Simulation summary

amorphous Al48Hf26Mg21Si5 oxynitride with 43% N was studied in r²SCAN+rVV10 (remark: a learned potential made the glass), where its volumetric mass density equals 5.154 g/cm^3, its E equals 159.115 GPa, its average cation coordination equals 4.641, its average bond length equals 1.970 Å and its energy of formation ΔEf equals -2.420 eV/atom.
Within r²SCAN+rVV10, C7H12O2 [P21] is found to have an elastic shear modulus of 5.9 GPa, an E of 15.2 GPa, a negative ratio of transverse to axial strain of 0.28, a ρ_calc of 1.26 g/cm^3, a bulk modulus B of 11.4 GPa and a universal anisotropy of 0.83.